ScRhIn2 (space group Cmcm) by r2SCAN => electrons per atom (filled shells, In 5p) 2.2, band centre from the Fermi level (filled shells, In 5p) -3.14 eV
monoclinic NH4Sm(C2O4)(SO4)·H2O (space group P21/c, No. 14) by r2SCAN+rVV10 => electrons per atom (filled shells, N 2p) 4.2, band centre from the valence band top (filled shells, N 2p) -7.00 eV, electrons per atom (filled shells, H 1s) 0.4, band centre from the valence band top (filled shells, H 1s) -7.14 eV, electrons per atom (filled shells, Sm 5d) 1.2, band centre from the valence band top (filled shells, Sm 5d) -4.01 eV
tetragonal La2Pd3CuZn4 (space group P-4m2, No. 115) by r2SCAN => electrons per atom (filled shells, La 5d) 2.3, band centre from the Fermi level (filled shells, La 5d) -2.38 eV, electrons per atom (filled shells, La 4f) 0.2, band centre from the Fermi level (filled shells, La 4f) -1.87 eV, electrons per atom (filled shells, Pd 4d) 9.5, band centre from the Fermi level (filled shells, Pd 4d) -3.25 eV
BaBiP (space group Cmcm) by r2SCAN+rVV10 => electrons per atom (filled shells, Ba 5p) 6.0, band centre from the Fermi level (filled shells, Ba 5p) -13.53 eV, electrons per atom (filled shells, Bi 6s) 1.8, band centre from the Fermi level (filled shells, Bi 6s) -10.53 eV, electrons per atom (filled shells, Bi 6p) 3.6, band centre from the Fermi level (filled shells, Bi 6p) -2.11 eV
tetragonal SrMg14NiO16 (space group P4/mmm, No. 123) by r2SCAN+U => electrons per atom (filled shells, Ni 3d) 8.2, band centre from the valence band top (filled shells, Ni 3d) -3.33 eV, electrons per atom (filled shells, O 2p) 5.5, band centre from the valence band top (filled shells, O 2p) -3.03 eV
monoclinic Ni4Cu2Zn (space group C2/m, No. 12) by r2SCAN => electrons per atom (filled shells, Ni 3d) 8.9, band centre from the Fermi level (filled shells, Ni 3d) -1.79 eV, electrons per atom (filled shells, Cu 3d) 9.8, band centre from the Fermi level (filled shells, Cu 3d) -3.09 eV, electrons per atom (filled shells, Zn 3d) 10, band centre from the Fermi level (filled shells, Zn 3d) -7.44 eV
Ag5BiO4 (space group P21/c) by r2SCAN => electrons per atom (filled shells, Ag 4d) 9.7, band centre from the valence band top (filled shells, Ag 4d) -3.29 eV, electrons per atom (filled shells, Bi 6s) 1.7, band centre from the valence band top (filled shells, Bi 6s) -8.79 eV, electrons per atom (filled shells, Bi 6p) 1.4, band centre from the valence band top (filled shells, Bi 6p) -4.27 eV
trigonal AgNi2Te3 (space group P-3m1, No. 164) by r2SCAN => electrons per atom (filled shells, Ag 4d) 9.9, band centre from the Fermi level (filled shells, Ag 4d) -4.08 eV, electrons per atom (filled shells, Ni 3d) 8.9, band centre from the Fermi level (filled shells, Ni 3d) -1.83 eV, electrons per atom (filled shells, Te 5s) 1.9, band centre from the Fermi level (filled shells, Te 5s) -11.54 eV
La2Fe4Sb5 (space group Cm) by r2SCAN => electrons per atom (filled shells, La 5d) 2.2, band centre from the Fermi level (filled shells, La 5d) -2.66 eV, electrons per atom (filled shells, La 4f) 0.2, band centre from the Fermi level (filled shells, La 4f) -1.69 eV, electrons per atom (filled shells, Fe 3d) 6.8, band centre from the Fermi level (filled shells, Fe 3d) -2.84 eV
C16H17NO3 (space group P-1) by r2SCAN+rVV10 => electrons per atom (filled shells, N 2p) 3.8, band centre from the valence band top (filled shells, N 2p) -4.98 eV
orthorhombic Sc3OS (space group Cmcm, No. 63) by r2SCAN => electrons per atom (filled shells, Sc 3d) 1.8, band centre from the Fermi level (filled shells, Sc 3d) -2.14 eV, electrons per atom (filled shells, O 2p) 5.0, band centre from the Fermi level (filled shells, O 2p) -6.14 eV, electrons per atom (filled shells, S 3p) 4.8, band centre from the Fermi level (filled shells, S 3p) -5.56 eV
hexagonal MnRh3Ge2 (space group P63/mmc, No. 194) by r2SCAN => electrons per atom (filled shells, Ge 4p) 2.7, band centre from the Fermi level (filled shells, Ge 4p) -4.25 eV